Calculated properties

crystal	symmetry	theory	result
hexagonal Mo3RbS3	P6_3/m, #176	DFT-PBE	conventional cell volume 328.0 Å³; number of atoms in the cell 14; volume per atom 23.43 Å³
orthorhombic NiLa2N3	Immm, #71	DFT-r2SCAN	conventional cell volume 176.6 Å³; number of formula units Z 2; volume per atom 14.72 Å³
monoclinic Re2Pt2Se7Te	Pm, #6	PBE+D3(BJ)	conventional cell volume 245.6 Å³; number of atoms in the cell 12; volume per atom 20.46 Å³
tetragonal Al3Pd4La2Si	P-4m2, #115	DFT-PBEsol	conventional cell volume 188.9 Å³; number of formula units Z 1
GaInAl2N4	C2/m	SCAN+rVV10	conventional cell volume 153.5 Å³; number of formula units Z 2
Lu2In3P5	Pm	r2SCAN+rVV10	conventional cell volume (80 atoms) 1880 Å³; volume per atom 23.50 Å³
trigonal Ti4S5Se2Te	P3m1, #156	rev-vdW-DF2	conventional cell volume (12 atoms) 248.0 Å³
tetragonal MoBaSb2	I4/mmm, #139	MACE-MPA-0 (machine-learned potential)	conventional cell volume (Z = 4) 464.9 Å³
monoclinic titanium tetrachloride (TiCl4)	P2/c, #13	PBE+D3(BJ)	conventional cell volume 247.9 Å³; number of formula units Z 2
tetragonal Rh5MnMg4	P4/mmm, #123	DFT-r2SCAN	conventional cell volume (Z = 1) 145.5 Å³
AlB2	P6/mmm	DFT-PBE	conventional cell volume (3 atoms) 25.79 Å³
orthorhombic RhHf4N2	Cmcm, #63	DFT-r2SCAN	conventional cell volume 418.9 Å³; number of atoms in the cell 28